Computed values

Compound	Space group	Theory	Result
tetragonal ZrTa<sub>2</sub>N	P4/nmm, no. 129	PET-MAD-S 1.6 (machine-learned potential)	unit cell volume (Z = 2) 122.2 Å³
trigonal HfSn<sub>3</sub>S<sub>8</sub>	P-3m1, no. 164	rVV10	unit cell volume (Z = 1) 282.2 Å³
orthorhombic BaInSn<sub>4</sub>	Immm, no. 71	r2SCAN	unit cell volume 372.5 Å³; number of formula units Z 2
hexagonal NaSrBi	P-62m, no. 189	HSEsol	unit cell volume 292.9 Å³; number of atoms in the cell 9; volume per atom 32.55 Å³